First-principles data

According to r²SCAN, Ba₇Ga(BO₃)₆ in No. 148 has a 5p orbital population per Ba atom (occupied states) of 5.9, an occupied Ba 5p band center relative to the Fermi level of -10.45 eV, a 4s orbital population per Ga atom (occupied states) of 0.5, an occupied Ga 4s band center relative to the Fermi level of -6.96 eV, a 4p orbital population per Ga atom (occupied states) of 0.8 and an occupied Ga 4p band center relative to the Fermi level of -4.88 eV.
At the r²SCAN level, Sc₂SeS in No. 194 shows a resistivity × MFP, worst axis of 55.2 ×10⁻¹⁶ Ω m².
At the r²SCAN+rVV10 level, BiSn₄Te₃ in No. 139 shows an EFG Vzz (Bi) of -25.8 ×10²¹ V/m², an asymmetry parameter η of the Bi EFG tensor of 0.00, an unsigned quadrupole coupling constant (QCC) of Bi of 263 MHz and a highest nuclear quadrupole resonance frequency of bismuth of 43.9 MHz.
At the r²SCAN level, Hf₂Ru₆C in No. 225 shows a shear modulus μ of 124 GPa, a Young's modulus of 323 GPa, a Poisson's coefficient ν of 0.30, a ρ of 12.8 g/cm³, a bulk modulus −V(∂P/∂V) of 269 GPa and an elastic anisotropy (universal index) of 0.44.
At the r²SCAN level, La₂Ni₄Ge₃Sb in No. 115 shows a mean atoms-in-molecules (AIM) charge on La of 1.54 e, a mean atoms-in-molecules (AIM) charge on Ni of -0.42 e, a mean atoms-in-molecules (AIM) charge on Ge of -0.42 e and a mean atoms-in-molecules (AIM) charge on Sb of -0.16 e.
According to HSE06, CaV₂O₆ in No. 60 has a computed minimum vertical gap between the valence and conduction bands of 3.99 eV, a ρ of 3.87 g/cm³ and an energy relative to competing phases of 62 meV per atom.
At the r²SCAN level, Sc3MnGa2 in Cmmm shows a TC of 636 K, a mean-field transition temperature TMF of 880 K, a θCW of 880 K and a bandwidth of spin-wave excitations of 243 meV.
According to r²SCAN, U₄PdGa₁₂ in No. 229 has a g(EF) of 0.34 per eV per atom.
According to HSE06, SrCe₄S₈ in No. 12 has a largest unsigned sphere-projected magnetic moment among cerium sites of 0.97 μB.
According to r²SCAN, GdCuGe in No. 194 has an unsigned quadrupole coupling constant (QCC) of Cu of 39.8 MHz, a highest nuclear quadrupole resonance frequency of copper of 19.9 MHz, an EFG Vzz (Ge) of -0.41 ×10²¹ V/m², an asymmetry parameter η of the Ge EFG tensor of 0.00, an unsigned quadrupole coupling constant (QCC) of Ge of 1.93 MHz and a highest nuclear quadrupole resonance frequency of germanium of 0.321 MHz.
According to r²SCAN, LaV₃O₉ in No. 20 (remark: signs depend on the cell's orientation) has a nonlinear optical coefficient d14 of -2.25 pm/V.
At the r²SCAN level, Mn3NiAl4 in P4/mmm shows a μ0M of 0.33 T and a DOS spin polarization at EF of -1 %.
At the r²SCAN+rVV10 level, NaTlHgS₂ in No. 12 shows an energy separation between the two highest valence bands of 0.33 eV.
According to r²SCAN+rVV10, Fr₂YCuCl₆ in No. 225 has a formation energy relative to the convex hull of 19 meV per atom, a ρ of 4.81 g/cm³ and a formation enthalpy with spin-orbit coupling of -2.168 eV/atom.
At the r²SCAN level, the (100) facet of LiTi₂TaN₄ in No. 51 shows an E_vac − EF of 3.22 eV.
At the r²SCAN level, Mn₂FeGa in No. 44 shows a shear modulus μ of 70 GPa.
According to r²SCAN+rVV10, ikunolite (Bi₄S₃) has an average on-site force constant of Bi of 89 N/m and an average on-site force constant of S of 63 N/m.
According to r²SCAN, ScNbIr₂Sb₂ in No. 31 has a ΔEf of -0.92 eV/atom.
At the r²SCAN level, BiB₂O₄(OH) in No. 144 shows an average atomic basin volume of bismuth from Bader analysis of 17.6 Å³, an average atomic basin volume of hydrogen from Bader analysis of 1.8 Å³, an average atomic basin volume of boron from Bader analysis of 1.2 Å³ and an average atomic basin volume of oxygen from Bader analysis of 12.9 Å³.
According to r²SCAN, Sr₂NCl in No. 166 has a highest longitudinal-optic (LO) polar mode frequency of 452 1/cm.
At the HSE06, as a correction to r²SCAN+rVV10 level, the (010) facet of Pb₃Zr₂TiO₁₂ in No. 13 (remark: about 0.9 eV less on a face of like energy) shows a surface ionization potential from the HSE06 hybrid functional of 8.30 eV and an E_vac − EC (HSE06) of 6.40 eV.
According to r²SCAN, Zr₃Ti in No. 194 has a 4d-projected local density of states at the Fermi level per eV per zirconium atom of 0.63 and a 3d-projected local density of states at the Fermi level per eV per titanium atom of 1.06.
According to GGA-PBEsol, rhombohedral Ni₃C has an average volume per atom of 9.5 Å³ per atom.
At the HSE06+SOC level, conduction-band electrons in Sr₂SiSe₂S₂ in No. 11 shows a thermopower at 300 K for a doping level of 1e+18 cm⁻³ of -492 μV K⁻¹, a thermopower at 300 K for a doping level of 1e+19 cm⁻³ of -296 μV K⁻¹, a thermopower at 300 K for a doping level of 1e+20 cm⁻³ of -119 μV K⁻¹ and a thermopower at 300 K for a doping level of 1e+21 cm⁻³ of -46 μV K⁻¹.
At the r²SCAN level, BaSrLiRuO6 in F-43m shows a computed energy gap of 0.00 eV.
At the r²SCAN level, Sc₂MgIn in No. 47 shows a 3d orbital population per Sc atom (occupied states) of 2.0, an occupied Sc 3d band center relative to the Fermi level of -1.04 eV, a 5s orbital population per In atom (occupied states) of 1.3, an occupied In 5s band center relative to the Fermi level of -5.70 eV, a 5p orbital population per In atom (occupied states) of 2.8 and an occupied In 5p band center relative to the Fermi level of -2.15 eV.
According to HISS, Sc₃FeSi₃ in No. 12 has a mean density of states in a window of roughly ±0.4 eV centred on EF of 0.387 states/eV per atom.
According to r²SCAN, a defect pair of a S-on-N substitution and an Y-on-Al substitution in AlN (remark: at or just beyond a band edge in HSE06) has a (0/1−) level relative to the valence band maximum of 4.95 eV.
According to r²SCAN+rVV10, CuPt₃O₈ in No. 166 (at 300 kelvin) has a phonon frequency at 50% of cumulative κ_lat (grain size 100 nm) of 95 1/cm and a phonon frequency at 90% of cumulative κ_lat (grain size 100 nm) of 239 1/cm.
At the r²SCAN level, ScMg₂Ru in No. 71 shows a shortest Mg–Ru distance of 2.73 Å and a shortest Sc–Ru distance of 2.80 Å.
According to r²SCAN+rVV10 with HSE06 band edges, a Zn-on-In substitution in CuMgInTe₃ in No. 8 (at the chemical potential limit most favorable to the defect) has a formation energy E_f of the defect with charge +1 for a Fermi level at the top of the valence band of 1.44 eV, a formation energy E_f of the defect with charge 0 for a Fermi level at the top of the valence band of 0.48 eV and a formation energy E_f of the defect with charge -1 for a Fermi level at the top of the valence band of 0.71 eV.
According to r²SCAN and r²SCAN+rVV10, TeSe₄ in No. 9 (remark: signs depend on the cell's orientation) has an electronic part of the linear electro-optic coefficient r33 of 10.3 pm/V, an electronic part of the linear electro-optic coefficient r53 of -6.48 pm/V, an electronic part of the linear electro-optic coefficient r11 of -5.78 pm/V, an electronic part of the linear electro-optic coefficient r31 of -7.23 pm/V, an electronic part of the linear electro-optic coefficient r62 of -3.68 pm/V and an electronic part of the linear electro-optic coefficient r13 of -2.63 pm/V.